Crystal  Space group  Method  Remark  Result
Cd₂CaO₃  Cmcm, #63  DFT-r2SCAN  -  κ_ph,a (300 K, r2SCAN BTE) 7.92 W m-1 K-1; phonon thermal conductivity along b at room temperature from r²SCAN Boltzmann transport calculations 7.99 W m-1 K-1; lattice thermal conductivity along the c axis at room temperature (BTE, r2SCAN) 18.88 W m-1 K-1; MFP below which phonons contribute 50% of κ_lat at room temperature (r²SCAN, BTE) 109.5 nm; direction-averaged phonon thermal conductivity of the isotopically pure crystal at room temperature from the Boltzmann transport equation with r2SCAN 11.77 W m-1 K-1; Γ_4ph/Γ_total of heat-carrying phonons at room temperature (r2SCAN, BTE) 10.1 %
vuagnatite (CaAlSiO₅H)  -  DFT-r2SCAN  without LO-TO splitting  ω_max(Γ) 2720 cm^-1